DFT results

According to HSE06 with independent particles, Ga₄SiS₄ (#82) (wavelength: 248) has an absorption coefficient α at λ = 248 nm from the HSE06 band structure of 70.90 per μm, a HSE06 high-frequency dielectric constant in the independent-particle approximation of 6.28 and an Abbe number νd calculated with HSE06 bands of 11.1.